Simulation summary

Li2MnO2F [P-1, triclinic]; r²SCAN+U; field gradient Vzz (Mn): 1.30 ×10²¹ V/m²; field gradient's asymmetry (Mn): 0.57; quadrupole coupling size (Mn): 10.4 MHz; highest NQR line (Mn): 2.96 MHz; field gradient Vzz (F): 0.98 ×10²¹ V/m²; field gradient's asymmetry (F): 0.73
IrPd2Ga2 [Cmmm]; r2SCAN; absorption of a small sphere in water (400 to 700 nm): 18 μm²/μm³; absorption of a small sphere in water (700 to 1350 nm): 6.8 μm²/μm³
C18H14N2O3S [P-1]; r²SCAN+rVV10; energy above hull: 275 meV/atom; cohesive energy: 5.16 eV/atom; density: 1.59 g/cm³
CaLaFe2C2 [Imma, orthorhombic]; PET-OMat-S (machine-learned potential); highest zone-centre vibration of the computed cell: 567.0 cm⁻¹; energy of mixing from CaFeC and LaFeC in the P4/nmm structure: 6.125 meV/atom
Sr2CaBi2 [Cmc2_1, orthorhombic]; PBEsol; density: 5.716 g/cm³; mean distance to the nearest neighbour: 3.233 Å; lattice constant a: 5.120 Å; lattice constant b: 18.99 Å; lattice constant c: 7.570 Å; mean distance from the Ca site to its 4 nearest neighbours: 3.153 Å
Ba2CaZn6 [P6/mmm, hexagonal]; r2SCAN; colour CIELAB (L*): 85; colour CIELAB (a*): -3; colour CIELAB (b*): 11; colour CIELAB (C*): 11
MgPd2Zn2Ga2 [R-3m, rhombohedral]; r2SCAN; interband ε2 (3 eV): 13; interband ε2 (5 eV): 5.2
La4Co2Zn3 [P2/m, monoclinic]; r2SCAN; shear modulus: 22.1 GPa; Young's modulus: 57.7 GPa; Poisson ratio: 0.30; density: 6.81 g/cm³; hydrostatic bulk modulus: 48.2 GPa; universal anisotropy index: 0.35
CuGaSeS [Cc, monoclinic], holes; HSE06 + spin-orbit coupling; Seebeck coefficient at 900 K (doping 1e+18 per cm³): 704 μV/K; Seebeck coefficient at 900 K (doping 1e+19 per cm³): 507 μV/K; Seebeck coefficient at 900 K (doping 1e+20 per cm³): 317 μV/K; Seebeck coefficient at 900 K (doping 1e+21 per cm³): 156 μV/K
C8H6ClN3O [P-1]; r²SCAN+rVV10; bulk modulus: 15 GPa
zinc-blende BAs, B-site Si; HSE06 (remark: further charges may be stable); transition level above valence band (+1/0): 1.79 eV; transition level below conduction band (+1/0): 0.04 eV
Ag2BeSnSe4 [I-42m]; r²SCAN+rVV10; mean Bader charge (Ag): 0.33 e; mean Bader charge (Be): 1.63 e; mean Bader charge (Sn): 1.29 e; mean Bader charge (Se): -0.89 e
La12Fe6Bi [Im-3, cubic]; r2SCAN; electrons outside the atoms per formula unit: 0.39
orpiment (As2S3), holes; HSE06 + spin-orbit coupling; highest power factor over relaxation time (300 K): 8.6 ×10¹⁰ W/(m K² s); highest power factor over relaxation time (600 K): 20 ×10¹⁰ W/(m K² s); highest power factor over relaxation time (900 K): 28 ×10¹⁰ W/(m K² s)
Fe4CoPd2Ni [I4/mmm, tetragonal], -1.2% equibiaxial strain in (001); EAM (force field); volume: 12.4 Å³/atom
CuNiMnTe3 [P2_1/m, monoclinic]; r²SCAN+rVV10; electrons per atom (filled shells, Te 5s): 1.9; band centre from the Fermi level (filled shells, Te 5s): -11.53 eV; electrons per atom (filled shells, Te 5p): 4.5; band centre from the Fermi level (filled shells, Te 5p): -3.18 eV